Calculated properties

SrMgGe in Pnma, #62 | r²SCAN | mean electronic permittivity 16.10
Cd$_{2}$Sn$_{2}$AsP$_{3}$ in C2, #5 | r2SCAN+rVV10 and r2SCAN | mean electronic permittivity 11.35
monoclinic Li$_{2}$SnO$_{3}$ in C2/c, #15 | r²SCAN | mean electronic permittivity 3.40 | mean static permittivity 17.5 | mean polar phonon 70 meV | mean phonon 44 meV